Simulation summary

We ran r2SCAN+rVV10 on Sn$_{3}$Ge$_{2}$Te$_{6}$ [R-3m] and found that its energy above the ground-state hull is 24 meV/atom, its cohesive energy E$_{c}$ is 3.21 eV/atom, its total density of states (TDOS) at E$_{F}$ is 0.46 per eV per atom, its unrenormalized Sommerfeld coefficient γ$_{0}$ is 12.0 mJ/(mol K²), its density ρ is 6.38 g/cm3 and its formation energy E$_{f}$ calculated with spin–orbit coupling (SOC) is -0.160 eV/atom.

When SnZn$_{3}$ [P-1] is calculated with r2SCAN, the energy above the ground-state hull is 78 meV/atom, the cohesive energy E$_{c}$ is 1.84 eV/atom, the total density of states (TDOS) at E$_{F}$ is 0.25 per eV per atom, the unrenormalized Sommerfeld coefficient γ$_{0}$ is 2.32 mJ/(mol K²), the density ρ is 6.78 g/cm3 and the formation energy E$_{f}$ calculated with spin–orbit coupling (SOC) is 0.080 eV/atom.